Simulation summary

The Mg$_{\mathrm{i}}$ defect in rhombohedral NiGe$_{64}$ (space group R$\bar{3}$m) was studied in r²SCAN (remark: with the framework broken), where its Mg–host binding energy for a single guest atom equals -1.60 eV.